Simulation summary

Calculations on HfTeS (P2/m) (temperature: 600, doping: 20) with scattering in proportion to the density of states in r²SCAN with spin-orbit coupling yield a Seebeck coefficient with 10²⁰ electrons per cm³ at 600 K, with scattering in proportion to the density of states of 104 μV/K and a Seebeck coefficient with 10²⁰ holes per cm³ at 600 K, with scattering in proportion to the density of states of 89 μV/K.